Calculated properties

We ran N12 on Sb1 Sc4 Te4 (space group No. 12) and found that its conventional cell volume (Z = 2) is 468.4 Å³.
When Te4 Ti5 (space group No. 87) is calculated with PET-MAD-S 1.6 (machine-learned potential), the conventional cell volume (Z = 2) is 393.0 Å³.